Q: What does r2SCAN+U give for CaMg₆NiO₈ (space group No. 123)?
A: The average Bader charge of Ca is 1.47 e, the average Bader charge of Mg is 1.75 e, the average Bader charge of Ni is 1.24 e and the average Bader charge of O is -1.65 e.

Task: estimate the r2SCAN+rVV10 result for Sc3ZrSb4 (space group Cmmm).
Answer: average Bader charge of Sc 1.56 e, average Bader charge of Zr 1.57 e and average Bader charge of Sb -1.56 e

Task: estimate the r2SCAN meta-GGA result for ScPtAlSi (space group Cmc21).
Answer: average Bader charge of Sc 1.56 e, average Bader charge of Pt -2.78 e, average Bader charge of Al 1.71 e and average Bader charge of Si -0.50 e

Task: estimate the r2SCAN+rVV10 result for AgHgUBr₆ (space group No. 163).
Answer: average Bader charge of Ag 0.53 e, average Bader charge of Hg 0.71 e, average Bader charge of U 2.08 e and average Bader charge of Br -0.55 e

Q: What does r2SCAN meta-GGA give for Ba₆RhPtAu₂ (space group No. 146)?
A: The average Bader charge of Ba is 1.06 e, the average Bader charge of Rh is -1.81 e, the average Bader charge of Pt is -1.73 e and the average Bader charge of Au is -1.41 e.

Task: estimate the r2SCAN meta-GGA result for Sr2Ir4InGa3 (space group P-4m2).
Answer: average Bader charge of Sr 1.42 e, average Bader charge of Ir -1.19 e, average Bader charge of In 0.58 e and average Bader charge of Ga 0.45 e

Task: estimate the r2SCAN+U result for NaAgPuBr₅ (space group No. 15).
Answer: average Bader charge of Na 0.89 e, average Bader charge of Ag 0.52 e, average Bader charge of Pu 1.95 e and average Bader charge of Br -0.67 e

Task: estimate the r2SCAN+rVV10 result for C₄H₁₀N₁₂O₈ (space group No. 15).
Answer: average Bader charge of C 1.01 e, average Bader charge of H 0.42 e, average Bader charge of O -0.74 e and average Bader charge of N -0.20 e

Task: estimate the r2SCAN meta-GGA result for TmCoSi (space group Pnma).
Answer: average Bader charge of Tm 1.52 e, average Bader charge of Co -0.72 e and average Bader charge of Si -0.80 e

Task: estimate the r2SCAN meta-GGA result for YNi3Be2 (space group P6/mmm).
Answer: average Bader charge of Y 1.68 e, average Bader charge of Ni -1.49 e and average Bader charge of Be 1.39 e

Task: estimate the r2SCAN meta-GGA result for Sr-celsian (SrAl₂Si₂O₈) (space group No. 15).
Answer: average Bader charge of Sr 1.71 e, average Bader charge of Al 2.58 e, average Bader charge of Si 3.33 e and average Bader charge of O -1.69 e

Task: estimate the r2SCAN meta-GGA result for BaIrSnGe (space group No. 129).
Answer: average Bader charge of Ba 1.28 e, average Bader charge of Ir -0.78 e, average Bader charge of Sn -0.46 e and average Bader charge of Ge -0.03 e

Task: estimate the r2SCAN meta-GGA result for Hf₆FeGa₂ (space group No. 189).
Answer: average Bader charge of Hf 0.90 e, average Bader charge of Fe -2.13 e and average Bader charge of Ga -1.64 e

Q: What does r2SCAN+U give for MnCrSbF₆ (space group No. 15)?
A: The average Bader charge of Mn is 1.66 e, the average Bader charge of Cr is 1.58 e, the average Bader charge of Sb is 1.59 e and the average Bader charge of F is -0.81 e.

Task: estimate the r2SCAN meta-GGA result for YZr₃F₁₅ (space group No. 2).
Answer: average Bader charge of Y 2.45 e, average Bader charge of Zr 2.93 e and average Bader charge of F -0.75 e

Q: What does r2SCAN+rVV10 give for Y4SiSbSe2 (space group P2/m)?
A: The average Bader charge of Y is 1.74 e, the average Bader charge of Si is -2.14 e, the average Bader charge of Sb is -1.79 e and the average Bader charge of Se is -1.52 e.